First-principles data

r2SCAN+U predicts that rutile-type cupric fluoride (No. 136) has an occupation n_3d per Cu atom of 9.1, a copper 3d band centre (filled states only, valence band top at zero) of -3.04 eV, an occupation n_2p per F atom of 5.7 and a fluorine 2p band centre (filled states only, valence band top at zero) of -3.35 eV.

r2SCAN+rVV10 gives HgNpGeI6 (P312) an occupation n_5d per Hg atom of 10, a mercury 5d band centre (filled states only, valence band top at zero) of -5.16 eV, an occupation n_6d per Np atom of 2.3, an occupation n_5f per Np atom of 4.0, a neptunium 5f band centre (filled states only, valence band top at zero) of -1.71 eV and an occupation n_4s per Ge atom of 2.0.

r2SCAN meta-GGA gives D022-Al3Mg an occupation n_3p per Al atom of 2.3 and a centroid of the occupied Al 3p PDOS (E_F = 0) of -3.82 eV.

r2SCAN meta-GGA gives Zn6Y2Ba (No. 191) an occupation n_5p per Ba atom of 6.0, a centroid of the occupied Ba 5p PDOS (E_F = 0) of -13.45 eV, an occupation n_4d per Y atom of 2.6, a centroid of the occupied Y 4d PDOS (E_F = 0) of -1.81 eV, an occupation n_3d per Zn atom of 10 and a centroid of the occupied Zn 3d PDOS (E_F = 0) of -7.29 eV.

r2SCAN meta-GGA gives V6AlSn (Pm-3) an occupation n_5p per Sn atom of 3.3 and a centroid of the occupied Sn 5p PDOS (E_F = 0) of -3.44 eV.

r2SCAN meta-GGA gives NiCuS2 (No. 31) an occupation n_3d per Cu atom of 9.6, a centroid of the occupied Cu 3d PDOS (E_F = 0) of -2.55 eV, an occupation n_3d per Ni atom of 8.6, a centroid of the occupied Ni 3d PDOS (E_F = 0) of -2.36 eV, an occupation n_3p per S atom of 4.7 and a centroid of the occupied S 3p PDOS (E_F = 0) of -4.27 eV.

r2SCAN+U+rVV10 gives HgCu2Br6 (No. 15) an occupation n_3d per Cu atom of 9.5, a copper 3d band centre (filled states only, valence band top at zero) of -3.35 eV, an occupation n_5d per Hg atom of 10, a mercury 5d band centre (filled states only, valence band top at zero) of -5.81 eV, an occupation n_4p per Br atom of 5.4 and a bromine 4p band centre (filled states only, valence band top at zero) of -1.85 eV.

r2SCAN meta-GGA predicts that Bi2GaPd8 (No. 12) has an occupation n_6s per Bi atom of 1.7, a centroid of the occupied Bi 6s PDOS (E_F = 0) of -11.28 eV, an occupation n_6p per Bi atom of 3.0 and a centroid of the occupied Bi 6p PDOS (E_F = 0) of -4.00 eV.

r2SCAN+rVV10 gives SnCa2SrSe4 (No. 10) an occupation n_5s per Sn atom of 1.9, a tin 5s band centre (filled states only, valence band top at zero) of -5.37 eV, an occupation n_5p per Sn atom of 1.7, an occupation n_4p per Se atom of 5.2 and a selenium 4p band centre (filled states only, valence band top at zero) of -2.20 eV.

r2SCAN+rVV10 predicts that NpScAgSe4 (No. 74) has an occupation n_4p per Se atom of 4.6 and a selenium 4p band centre (filled states only, valence band top at zero) of -2.09 eV.

r2SCAN meta-GGA gives calcium iridate (No. 62) an occupation n_5d per Ir atom of 6.8, a centroid of the occupied Ir 5d PDOS (E_F = 0) of -3.58 eV, an occupation n_2p per O atom of 5.0 and a centroid of the occupied O 2p PDOS (E_F = 0) of -4.31 eV.

r2SCAN meta-GGA predicts that Sc2Y5La4 (No. 12) has an occupation n_5d per La atom of 2.5, a centroid of the occupied La 5d PDOS (E_F = 0) of -0.99 eV, an occupation n_4f per La atom of 0.1, a centroid of the occupied La 4f PDOS (E_F = 0) of -0.53 eV, an occupation n_4d per Y atom of 1.9 and a centroid of the occupied Y 4d PDOS (E_F = 0) of -0.88 eV.

r2SCAN meta-GGA gives Sc4CAs (No. 15) an occupation n_4p per As atom of 4.1 and a centroid of the occupied As 4p PDOS (E_F = 0) of -3.58 eV.

r2SCAN+rVV10 gives C6H4Cl2CoN2 (Pnma) an occupation n_3d per Co atom of 7.3, a cobalt 3d band centre (filled states only, valence band top at zero) of -2.05 eV, an occupation n_2p per C atom of 2.6, a carbon 2p band centre (filled states only, valence band top at zero) of -5.53 eV, an occupation n_2p per N atom of 3.4 and a nitrogen 2p band centre (filled states only, valence band top at zero) of -4.14 eV.

r2SCAN meta-GGA predicts that Zn2PtSc (No. 59) has an occupation n_3d per Sc atom of 2.2, a centroid of the occupied Sc 3d PDOS (E_F = 0) of -2.37 eV, an occupation n_5d per Pt atom of 9.1, a centroid of the occupied Pt 5d PDOS (E_F = 0) of -3.63 eV, an occupation n_3d per Zn atom of 9.9 and a centroid of the occupied Zn 3d PDOS (E_F = 0) of -7.56 eV.

r2SCAN meta-GGA gives Y2Pd3PtGa4 (P-4m2) an occupation n_4d per Y atom of 1.9, a centroid of the occupied Y 4d PDOS (E_F = 0) of -2.49 eV, an occupation n_4d per Pd atom of 9.2, a centroid of the occupied Pd 4d PDOS (E_F = 0) of -3.65 eV, an occupation n_5d per Pt atom of 8.9 and a centroid of the occupied Pt 5d PDOS (E_F = 0) of -3.70 eV.

r2SCAN meta-GGA gives Tl3CdSr4 (No. 139) an occupation n_4d per Cd atom of 10, a centroid of the occupied Cd 4d PDOS (E_F = 0) of -8.99 eV, an occupation n_6s per Tl atom of 1.7, a centroid of the occupied Tl 6s PDOS (E_F = 0) of -6.47 eV, an occupation n_6p per Tl atom of 2.9 and a centroid of the occupied Tl 6p PDOS (E_F = 0) of -1.10 eV.

r2SCAN meta-GGA predicts that Ga8Rh3Er3 (No. 71) has an occupation n_4p per Ga atom of 2.2 and a centroid of the occupied Ga 4p PDOS (E_F = 0) of -3.40 eV.

r2SCAN meta-GGA gives Sn4PtY2 (No. 38) an occupation n_4d per Y atom of 2.1, a centroid of the occupied Y 4d PDOS (E_F = 0) of -2.32 eV, an occupation n_5d per Pt atom of 9.1, a centroid of the occupied Pt 5d PDOS (E_F = 0) of -3.78 eV, an occupation n_5s per Sn atom of 1.4 and a centroid of the occupied Sn 5s PDOS (E_F = 0) of -7.69 eV.

r2SCAN meta-GGA predicts that CoZnSn (P21/m) has an occupation n_3d per Co atom of 8.0, a centroid of the occupied Co 3d PDOS (E_F = 0) of -2.21 eV, an occupation n_3d per Zn atom of 10, a centroid of the occupied Zn 3d PDOS (E_F = 0) of -7.55 eV, an occupation n_5s per Sn atom of 1.6 and a centroid of the occupied Sn 5s PDOS (E_F = 0) of -7.68 eV.

r2SCAN meta-GGA gives In2Au3Sb2 (No. 12) an occupation n_5d per Au atom of 9.6, a centroid of the occupied Au 5d PDOS (E_F = 0) of -5.17 eV, an occupation n_5s per In atom of 1.5, a centroid of the occupied In 5s PDOS (E_F = 0) of -5.18 eV, an occupation n_5p per In atom of 1.9 and a centroid of the occupied In 5p PDOS (E_F = 0) of -3.76 eV.

r2SCAN+rVV10 gives Au3Ba3As2 (No. 63) an occupation n_5p per Ba atom of 6.0, a centroid of the occupied Ba 5p PDOS (E_F = 0) of -13.72 eV, an occupation n_5d per Au atom of 9.8, a centroid of the occupied Au 5d PDOS (E_F = 0) of -4.40 eV, an occupation n_4s per As atom of 1.8 and a centroid of the occupied As 4s PDOS (E_F = 0) of -10.52 eV.

r2SCAN meta-GGA gives YbNaRb2F6 (No. 148) an occupation n_2p per F atom of 5.7 and a fluorine 2p band centre (filled states only, valence band top at zero) of -2.96 eV.

r2SCAN meta-GGA gives SnGaHf (No. 63) an occupation n_5s per Sn atom of 1.3, a centroid of the occupied Sn 5s PDOS (E_F = 0) of -7.76 eV, an occupation n_5p per Sn atom of 2.6 and a centroid of the occupied Sn 5p PDOS (E_F = 0) of -3.71 eV.